Calculated properties

Formula	Symmetry	Method	Remark	Result
In2S3	No. 12	HSE06+D3(BJ)	-	unit cell volume (Z = 4) 520.2 Å³
ScB7P8	No. 44	PBE+D3(BJ)	-	unit cell volume 455.3 Å³; number of atoms in the cell 32; volume per atom 14.23 Å³
NbTaAl	No. 74	HSEsol	-	unit cell volume 206.2 Å³; number of formula units Z 4
LiThBr5	No. 15	r2SCAN+rVV10	-	unit cell volume (Z = 4) 1002 Å³; volume per atom 35.77 Å³
LaFe2Zn2C	No. 123	HSE12	doubtful	unit cell volume 95.36 Å³; number of formula units Z 1
rutile TiO2	-	DFT-r2SCAN	-	unit cell volume (6 atoms) 62.65 Å³
In4TeSeS2	P3m1	PBE+D3	-	unit cell volume 240.6 Å³; number of formula units Z 1
Ge2SbTe2Se	No. 6	r2SCAN+rVV10	-	unit cell volume 344.8 Å³; number of atoms in the cell 12